Calculated properties

When Cu<sub>3</sub>VS<sub>4</sub> in P-43m is calculated with revTPSS, the unit cell volume (Z = 1) is 142.2 Å³. When hexagonal Ni<sub>2</sub>P is calculated with DFT (PBEsol), the unit cell volume (9 atoms) is 96.88 Å³.